{"formula": "Lu2Mn2B7C", "sg": "Pmc21, #26", "xc": "DFT-r2SCAN", "volume of the unit cell [Å³]": 218.9, "number of atoms in the cell": 24}
{"formula": "LiSbO3", "sg": "C2/m", "xc": "DFT-PBE", "volume of the unit cell [Å³]": 242.8, "number of formula units Z": 4, "volume per atom [Å³]": 12.14}
{"formula": "Sc2RhTe6", "sg": "P-31m, #162", "xc": "r²SCAN+D4", "volume of the unit cell (Z = 1) [Å³]": 260.8}
{"formula": "CaF2", "sg": "P42/mnm, #136", "xc": "DFT (LDA)", "volume of the unit cell (Z = 2) [Å³]": 91.42, "volume per atom [Å³]": 15.24}